First-principles data

hexagonal Y<sub>2</sub>AgAuO<sub>4</sub> [P-6m2], CB electrons by r²SCAN+SOC => thermoelectric power at 600 K and a carrier density of 1e+18 cm⁻³ -573 μV K⁻¹, thermoelectric power at 600 K and a carrier density of 1e+19 cm⁻³ -375 μV K⁻¹, thermoelectric power at 600 K and a carrier density of 1e+20 cm⁻³ -187 μV K⁻¹, thermoelectric power at 600 K and a carrier density of 1e+21 cm⁻³ -53 μV K⁻¹